Simulation summary

Crystal	Space group	Theory	Remark	Result
SrZrSi2O7	P21/c	hybrid DFT (HSE06)	-	theoretical lowest direct bandgap 6.74 eV; theoretical E_g (with SOC) 6.72 eV
RbTmS2	R-3m	r²SCAN+rVV10	4f levels left out	theoretical lowest direct bandgap 3.41 eV
C₁₃H₉ClF₅N	Pc	hybrid DFT (HSE06)	-	theoretical lowest direct bandgap 5.33 eV; theoretical E_g (with SOC) 5.28 eV
SiB4O8	I-42m	hybrid DFT (HSE06)	-	theoretical lowest direct bandgap 7.35 eV
rruffite (Ca₂Cu(AsO₄)₂·2H₂O)	-	r²SCAN+U	-	theoretical lowest direct bandgap 2.83 eV
Cd₃Ag₆As₄Se₉S₃	R3	hybrid DFT (HSE06)	-	theoretical lowest direct bandgap 1.61 eV; theoretical E_g (with SOC) 1.56 eV
ordered Mg₀.₄Cd₀.₆Se	Cmc2₁	hybrid DFT (HSE06)	-	theoretical lowest direct bandgap 2.32 eV
FeCo₂MgCs₃O₈	P4̄	hybrid DFT (HSE06)	-	theoretical lowest direct bandgap 2.92 eV; theoretical density 4.14 g/cm3; energy above the convex hull of competing phases 80 meV atom⁻¹
NaSr₄GdYAlB₆O₁₈	P1	hybrid DFT (HSE06)	-	theoretical lowest direct bandgap 6.67 eV
Na₂SiO₃	Cmc2₁	PBE0	-	theoretical lowest direct bandgap 6.75 eV
HgTeCl	C2/m	hybrid DFT (HSE06)	-	theoretical lowest direct bandgap 1.55 eV; theoretical E_g (with SOC) 1.24 eV; theoretical smallest direct gap including spin–orbit coupling (SOC) 1.53 eV
Ca₂TeO₅	C2/c	DFT (r2SCAN)	-	theoretical lowest direct bandgap 3.42 eV; theoretical E_g (with SOC) 3.13 eV
Al₂CdSiO₆	C2/c	hybrid DFT (HSE06)	-	theoretical lowest direct bandgap 4.48 eV; theoretical E_g (with SOC) 4.45 eV
Sr2PbF8	Cm	hybrid DFT (HSE06)	-	theoretical lowest direct bandgap 4.44 eV; theoretical E_g (with SOC) 4.37 eV; theoretical smallest direct gap including spin–orbit coupling (SOC) 4.46 eV
RbSbF₆	R3̄	GW (G₀W₀@r²SCAN)	-	theoretical lowest direct bandgap 10.55 eV; VBM quasiparticle weight Z 0.81; Z(CBM) 0.88; theoretical E_g (with SOC) 10.52 eV; theoretical smallest direct gap including spin–orbit coupling (SOC) 10.55 eV
GaPSe₂S₂	C2	hybrid DFT (HSE06)	-	theoretical lowest direct bandgap 2.95 eV; theoretical E_g (with SOC) 2.63 eV